Simulation summary

BaRh2GaP (space group No. 42); r2SCAN+D3(BJ)-ATM+SOC; cell volume (20 atoms) 408.0 Å³; volume per atom 20.40 Å³
SrTaO2N (space group No. 7); DFT-r2SCAN; unit cell volume 263.4 Å³; number of formula units Z 4
Au3Ag4In2 (space group C2/m); DFT-r2SCAN; unit cell volume 328.6 Å³; number of formula units Z 2
ScBi3Se4Cl4 (space group No. 8); rVV10; cell volume V (24 atoms) 702.6 Å³
HfZrSnO6 (space group No. 156); DFT-PBEsol; unit cell volume (Z = 1) 97.26 Å³
LaCo3 (space group No. 12); DFT-r2SCAN; cell volume (24 atoms) 384.5 Å³
Au3Ga (space group No. 194); DFT-r2SCAN; volume of the conventional unit cell (Z = 2) 137.8 Å³; volume per atom 17.23 Å³
Ca2Pd6B (space group Fm-3m); PET-MAD-S 1.6 (machine-learned potential); unit cell volume (Z = 4) 578.9 Å³
As2CuO4 (space group No. 130); DFT-r2SCAN (remark: not the ground state); cell volume V 370.8 Å³; number of formula units Z 4
MnF6 (space group P-1); r2SCAN+U+rVV10; conventional cell volume (7 atoms) 83.65 Å³; volume per atom 11.95 Å³
In3Sn3RuSi2AsO8 (space group No. 160); r2SCANh; unit-cell volume (hexagonal axes, Z = 3) 827.8 Å³
InAl3Sb4 (space group No. 215); r2SCAN+rVV10; cell volume V 243.5 Å³; number of formula units Z 1